Simulation summary

compound, space group, system, theory, Sommerfeld constant [mJ/(mol K²)]
rhombohedral Hf2Mn3Ga, "R-3m, rhombohedral", at 5 GPa, PBEsol+DMFT, 21.264